Computed values

CaFe3Si4O12 (C2)
functional: r2SCAN+U
AFM–PM transition temperature TN: 23 K
mean-field transition temperature TMF: 46 K
Weiss constant θ: 34 K
magnon bandwidth: 11 meV
spin-wave velocity vsw (maximum): 0.70 km/s
slowest spin-wave velocity vsw: 0.43 km/s

AgIn3P2Se2 (P-4m2, #115), H_i, in the growth limit that most favours this defect
functional: r2SCAN+rVV10 with HSE06 band edges
formation energy (charge +1, Fermi level at VBM): 0.79 eV
formation energy (charge 0, Fermi level at VBM): 1.72 eV
formation energy (charge -1, Fermi level at VBM): 2.86 eV

NaYBr4 (P2/m)
functional: r2SCAN+rVV10
effective mass of electrons along the crystallographic b axis: 0.43 m0
electron mass in a direction 5° away from the perpendicular to the b–c plane: 8.8 m0

Y3Pd4Zn4 (Immm, #71)
functional: r2SCAN meta-GGA
bulk modulus: 102 GPa

NaEu2Se3 (Immm)
functional: r2SCAN+rVV10
hyperbolic bandwidth: 0.00 eV
average interband dielectric loss factor ε″ over the 800–2500 nm band: 1.0

RbBa4O4 (I4/m, #87)
functional: r2SCAN meta-GGA
volumetric mass density: 5.15 g/cc
decomposition energy (negative if stable): 110 meV/atom
cohesive energy: 4.59 eV per atom
N(EF): 0.07 per eV per atom

B2 RuAl (Pm-3m), Mo substituting for Ru, 1 in 16
functional: r2SCAN+rVV10
substitution energy: 1.20 eV

beta-KSiH3 (Pnma), holes
functional: HSE06 with spin–orbit coupling
thermoelectric power (TEP) at 900 K with doping of 1e+18 per cubic centimetre: 746 uV/K
thermoelectric power (TEP) at 900 K with doping of 1e+19 per cubic centimetre: 547 uV/K
thermoelectric power (TEP) at 900 K with doping of 1e+20 per cubic centimetre: 349 uV/K
thermoelectric power (TEP) at 900 K with doping of 1e+21 per cubic centimetre: 149 uV/K

W2Al2S5O3 (P1)
functional: r2SCAN meta-GGA
bulk modulus: 101 GPa

Co2FeSi (P4/mmm)
functional: r2SCAN meta-GGA
principal EFG component Vzz at the Co site: -2.85 ×10²¹ V/m²
asymmetry parameter of the electric field gradient at Co: 0.00
absolute value of eQV_zz/h at the cobalt nucleus: 28.9 MHz
highest Co NQR frequency: 6.20 MHz
principal EFG component Vzz at the Fe site: 1.95 ×10²¹ V/m²
asymmetry parameter of the electric field gradient at Fe: 0.00

HfO2 (Pca2_1, #29), nearest-neighbor Mg_Hf–H_i pair
functional: HSE06 hybrid DFT
complex binding energy (EF at midgap, positive = bound): 0.87 eV
complex binding energy (EF at the CBM, positive = bound): -0.06 eV

Rb2IrF6 (P-3m1, #164)
functional: r2SCAN meta-GGA
mean Rb Bader volume: 23.9 Å^3
mean Ir Bader volume: 12.0 Å^3
mean F Bader volume: 14.4 Å^3

LaYCo (Immm, #71)
functional: DFT (PBEsol)
lowest zone-centre optic mode frequency (negative when imaginary): 56.37 1/cm

AlTa2O6 (P4_2/mnm, #136)
functional: r2SCAN meta-GGA
cohesive energy Ec including the spin-orbit interaction: 7.03 eV per atom

Ba2AuGeSi2 (Fmmm, #69)
functional: r2SCAN meta-GGA
orbital-resolved DOS at EF for Ba 5d (eV⁻¹ per Ba atom): 0.21
orbital-resolved DOS at EF for Au 5d (eV⁻¹ per Au atom): 0.022
orbital-resolved DOS at EF for Ge 4s (eV⁻¹ per Ge atom): 0.009
orbital-resolved DOS at EF for Ge 4p (eV⁻¹ per Ge atom): 0.094
orbital-resolved DOS at EF for Si 3p (eV⁻¹ per Si atom): 0.13

Sc4TeSe3 (Pmmm)
functional: r2SCAN meta-GGA
orbital-resolved DOS at EF for Sc 3d (eV⁻¹ per Sc atom): 1.07
orbital-resolved DOS at EF for Te 5s (eV⁻¹ per Te atom): 0.006
orbital-resolved DOS at EF for Te 5p (eV⁻¹ per Te atom): 0.064
orbital-resolved DOS at EF for Se 4p (eV⁻¹ per Se atom): 0.064

Ga3O2N (Pnma, #62)
functional: r2SCAN meta-GGA
volume per atom: 13.1 Å³ per atom

Hf2(CN2)N2 (P-3m1), interstitial N, in equilibrium with the phases into which the crystal would decompose
functional: r2SCAN with HSE06 band edges
remark: further charges may be stable
formation energy (charge -3, Fermi level at VBM): 9.53 eV

Ti7MoN8 (Fm-3m)
functional: r2SCAN meta-GGA
Ti–N nearest-neighbor distance: 2.08 angstrom
Mo–N nearest-neighbor distance: 2.16 angstrom

TiGeTe6 (C2/m, #12)
functional: r2SCAN+rVV10
elastic shear modulus: 15.6 GPa
modulus of elasticity in tension: 38.8 GPa
Poisson's ratio (μ): 0.24
volumetric mass density: 6.18 g/cc
B: 22.5 GPa
Ranganathan–Ostoja-Starzewski anisotropy index: 2.0
experiment: TiGeTe6 (monoclinic): density = 6.39 g/cm³ (single crystal, 113 K, X-ray density)

CsCuPuSe3 (Cmcm, #63)
functional: r2SCAN+rVV10
barycentre of the filled part of the Pu 5f band referenced to the valence band edge Ev: -1.38 eV
Se 4p orbital occupancy per atom: 4.6
barycentre of the filled part of the Se 4p band referenced to the valence band edge Ev: -2.44 eV

Fm-3m Co2FeAl(100) on C2/m Al2O3(100)
functional: r2SCAN+rVV10
closest atomic contact across the interface: 2.10 angstrom
interface dipole barrier: 1.10 eV

CaF2 (110)/tetragonal BaTiO3 (100) interface, lattice match 2
functional: r2SCAN+rVV10
work of separation per unit area: 1.43 J/m²
closest atomic contact across the interface: 2.04 angstrom
interface dipole barrier: -1.26 eV

InCrO2 (R-3m, #166)
functional: DFT-LDA
remark: doubtful
spin polarisation of the electronic states near the Fermi level: 66.16 %

GaAlO3 (R32), Al 2p core level, reference: aluminium, in space group 225
functional: r2SCAN meta-GGA
core-level-to-VBM binding energy difference: 71.90 eV
core-level binding energy shift: -0.80 eV
core-level binding energy shift due to initial-state effects: -3.12 eV
core-hole screening contribution to the binding energy shift: 2.32 eV

gamma-Ge3N4, -2% [001] uniaxial strain
functional: Hartree-Fock
calculated smallest direct gap: 10.94 eV

Au4InSi (P-1), (100) surface, 13.4 Å film
functional: DFT (PBEsol)
average nearest-neighbor distance ⟨dNN⟩: 2.494 angstrom
height difference between the highest and lowest nuclei in the film: 12.27 angstrom
shortest nearest-neighbor distance: 2.357 angstrom

In4GaP2Sb3 (R3m, #160)
functional: DFT (PBEsol)
lowest zone-centre optic mode frequency (negative when imaginary): 26.05 1/cm

WO3 (P2_1/c, #14)
functional: r2SCAN meta-GGA
pressure derivative of the highest mode frequency: -0.7 cm-1/GPa
Grüneisen parameter of the highest-frequency mode: -0.03
lowest mode Grüneisen parameter γi, excluding modes below 50 cm-1: -2.2
B0: 40 GPa

Eu2GdOsO6 (R-3, #148)
functional: r2SCAN meta-GGA
energy above the convex hull: 79 meV/atom
cohesive energy: 6.08 eV per atom
volumetric mass density: 8.98 g/cc
formation enthalpy with spin-orbit coupling: -2.727 eV per atom

Ca3C3Se (P1, #1)
functional: r2SCAN shifted to the HSE06 gap
calculated absorption onset energy minus bandgap: 0.64 eV
lowest photon energy with direct absorption coefficient α_dir ≥ 10 μm⁻¹: 2.52 eV
optical absorption coefficient for vertical transitions at a wavelength of 589 nm: 1.9 per μm
maximum theoretical PV efficiency for a 0.5-micrometer-thick absorber (direct absorption only): 13.6 %

Zr10Ga6N (P-31m)
functional: r2SCAN meta-GGA
resistivity × MFP, worst axis: 31.2 ×10⁻¹⁶ Ω m²